Simulation summary

Q: What does r²SCAN+D3 give for dimorphite (tetraarsenic trisulfide)?
A: The unit cell volume is 741.7 Å³ and the number of formula units Z is 4.

Q: What does r2SCAN give for Ni2CuGa3 [No. 164]?
A: The unit-cell volume is 73.62 Å³, the number of atoms in the cell is 6 and the volume per atom is 12.27 Å³.

Q: What does PBEsol give for Ti3Cu2Al [No. 123]?
A: The unit-cell volume (6 atoms) is 86.49 Å³ and the volume per atom is 14.42 Å³.

Q: What does LDA give for Re2SSe3 [P3m1]?
A: The unit cell volume is 107.8 Å³, the number of formula units Z is 1 and the volume per atom is 17.97 Å³.

Q: What does MACE-MPA-0 (machine-learned potential) give for Ta2NbWAg2 [No. 65]?
A: The cell volume (12 atoms) is 216.5 Å³.

Q: What does PBEsol give for CuRh3 [No. 123]?
A: The unit-cell volume (Z = 1) is 52.17 Å³.

Task: estimate the r2SCAN result for rubidium hydroxide (RbOH) [No. 36].
Answer: volume of the unit cell 188.4 Å³ and number of formula units Z 4

Q: What does PBEsol give for NaNiO6I [No. 149]?
A: The unit-cell volume (Z = 1) is 111.4 Å³.

Q: What does LDA give for rutile TiO2 [P42/mnm]?
A: The unit-cell volume is 60.34 Å³ and the number of atoms in the cell is 6.

Q: What does r²SCAN+rVV10 give for CsScNpSe5 [Cmcm]?
A: The unit cell volume is 914.6 Å³, the number of atoms in the cell is 32 and the volume per atom is 28.58 Å³.

Q: What does r²SCANh give for Na4CuCl5 [No. 11]?
A: The unit-cell volume is 447.0 Å³ and the number of formula units Z is 2.

Q: What does GFN1-xTB (tight binding) give for ScGa3N4 [Pm]?
A: The unit cell volume is 95.57 Å³ and the number of atoms in the cell is 8.